Computed values

formula; symmetry; system; theory; surface electron affinity (EA) [eV]
ordered Ga0.125Al0.875N; Cm; (001)-oriented surface, GaAlN2 termination above Al2N2, from the bulk band edges; HSE06; 1.46